Calculated properties

| Compound | Symmetry | Case | observed | Theory | Remark | Result |
|---|---|---|---|---|---|---|
| MnAl | No. 221 | (001) in-plane biaxial strain of +2.4% | unstrained MnAl (τ, P4/mmm): ordered moment = 1.94 μB (for Mn) | PBEsol+SOC | - | electronic density of states near the Fermi level (within about 0.2 eV) 0.938 states/eV per atom; largest local magnetic moment (spin contribution) 1.841 μ_B; largest magnitude of the atomic orbital moment μ_L 0.033 μ_B |
| Al2O3 | C2/m | Cl migration by the interstitial mechanism, θ-phase, charge -1 | - | DFT (r2SCAN) | - | migration barrier along [0 1 0] 0.46 eV; upper limit of the migration energy within the (2 0 1) plane 3.35 eV; E_m (3D, upper bound) 3.45 eV |
| Pb4SnTe5 | No. 166 | - | - | r2SCAN+rVV10 | - | mass per unit volume 7.81 g/cc; decomposition energy (negative if stable) 3 meV/atom; cohesive energy (E_coh) 3.29 eV atom⁻¹ |
| Sr2Ag3Ga4Al | No. 115 | - | - | DFT (r2SCAN) | - | ρλ along the worst axis 26.7 ×10⁻¹⁶ Ω m² |
| MgFe3Ni4Sb4 | No. 215 | double counting: fixed, bands: r2scan, kelvin: 600 | - | r2SCAN+DMFT at 600 K with a fixed double counting | - | minimum of the magnetic-ion character at the VBM and at the CBM (DMFT, 0 if gapless or if the gap is set by a wide band) 0.00 %; DMFT average long-lived local moment per Fe atom 2.65 μ_B |
| film of hexagonal Hf(10-11) on B1 MgO(100) | - | - | - | r2SCAN+rVV10 | this method failed a lab check: work of separation | work of separation 1.43 J/m² |
| Ta4Ni2O | Fd-3m | - | - | DFT (r2SCAN) | - | formation energy per atom -0.76 eV atom⁻¹ |
| YbCN3H3 | No. 176 | - | - | DFT (r2SCAN) | - | average net Bader charge per Yb atom 1.64 e; average net Bader charge per C atom 1.55 e; average net Bader charge per N atom -1.38 e; average net Bader charge per H atom 0.31 e |
| CoPt7 | Fm-3m | -2% biaxial strain in the (001) plane | - | DFT (LDA) | - | average volume per atom 14.1 Å^3/atom |
| MgPt5P | No. 123 | - | - | PBEsol + spin-orbit coupling | - | plasma frequency along the a axis 3.9 eV; ω_p (E ∥ c) 3.7 eV |
| I4/mcm Hf2Ge(101) on P4/nmm CaHCl(001) | - | - | - | r2SCAN+rVV10 | this method failed a lab check: work of separation | work of separation 0.43 J/m² |
| film of zinc-blende BN(110) on α-B6O(01-12), coincidence cell 2 | - | - | - | r2SCAN+rVV10 | - | work of separation 2.46 J/m²; minimum distance across the interface d_min 1.51 angstrom; interface dipole potential -0.586 eV |